{"formula": "SrCa2PuTe4", "sg": "P2/m", "xc": "HSE", "calculated band gap in one spin channel [eV]": 2.26}
{"formula": "Fe1 Se2 V1", "sg": "#115", "xc": "HSE", "calculated band gap in one spin channel [eV]": 2.26}
{"formula": "F5 O7 V4", "sg": "#5", "xc": "HSE", "calculated band gap in one spin channel [eV]": 3.31}
{"formula": "O9 Pa3 Pu2", "sg": "#119", "xc": "HSE", "calculated band gap in one spin channel [eV]": 5.24}